DFT results

YAsO₃ in R3m / r2SCAN / single-axis rms displacement u_rms (Y, 298 K) 0.091 Å / single-axis rms displacement u_rms (As, 298 K) 0.106 Å / single-axis rms displacement u_rms (O, 298 K) 0.119 Å
Ag2AlAsSe4 in I-4 / r²SCAN+rVV10 / absolute value of eQV_zz/h at the arsenic nucleus 5.75 MHz / frequency of the uppermost As NQR line 2.88 MHz / selenium electric field gradient (V_zz) 15.5 ×10²¹ V/m² / η of the EFG at Se 0.79
Ta₄ZrNbW₂Co₄ in Amm2, biaxially strained by +1.5% in the (001) plane / r2SCAN / density of states within about 0.4 eV of the Fermi energy 0.872 states/eV per atom / ΔE vs. the undeformed cell 6.062 meV/atom / mean in-plane stress (negative in compression) 4.002 GPa
HgHfGeO₅ in C2/c / r2SCAN / germanium electric field gradient (V_zz) 4.51 ×10²¹ V/m² / η of the EFG at Ge 0.35
ordered Cs₀.₈K₀.₂H, (112̄0) thin film, approximately 9 Å thick, indexed in the ordered unit cell, with Tl on the outermost Cs sites / HSE06 / VBM depth below vacuum 4.31 eV
RbCrS₂ in R3̄m / r2SCAN / mean-field estimate of the ordering temperature 245 K / paramagnetic Curie temperature θ_p 243 K
NiPd6Hg5 in P4/mmm, double counting: fixed, bands: r2scan, kelvin: 600 / r²SCAN+DMFT at 600 K with a fixed double counting, paramagnetic / charge gap of the paramagnetic DMFT solution 0.0 eV / largest long-time local moment (z component, paramagnetic DMFT) 0.69 μ_B / largest instantaneous local magnetic moment along one axis from DMFT 1.02 μ_B
CePd₆Bi in P4/mmm / r2SCAN / ρλ along the worst axis 46.6 ×10⁻¹⁶ Ω m²
Hf₂Cu₃Ga₄ in Cmce / r2SCAN / ρλ along the worst axis 29.4 ×10⁻¹⁶ Ω m²
Ni₅O₈ in R3̄m / r²SCAN+U / volumetric mass density 5.25 g/cm3 / energy relative to competing phases 59 meV/atom
MgCdZn₂O₄ in I4̄2m / r2SCAN (remark: signs depend on the cell's orientation) / electronic contribution to the Pockels coefficient r41 3.01 pm/V / electronic contribution to the Pockels coefficient r63 3.00 pm/V
Zr₃Cu₂AuAl₃ in P6̄2m / r2SCAN / bare intraband plasma frequency ħω_p 1.61 eV / minimum unscreened plasma energy over polarizations 1.38 eV / lowest plasmon frequency 15.46 eV / solar energy absorption of an opaque layer 44 % / fraction of daylight transmitted by a 10-nm-thick film 22 % / hyperbolic bandwidth 0.00 eV